{"formula": "Be8CoNi4", "sg": "R-3m", "xc": "r²SCAN", "unit cell volume (hexagonal axes) [Å³]": 331.1, "number of atoms in the cell": 39, "volume per atom [Å³]": 8.490}